Calculated properties

Task: estimate the r²SCAN result for NbTi2O5 (space group C2/m, no. 12).
Answer: unit cell volume (32 atoms) 362.9 Å³

Task: estimate the GGA-PBE result for HfCu2Li2S4 (space group Pma2, no. 28).
Answer: unit cell volume (Z = 2) 371.5 Å³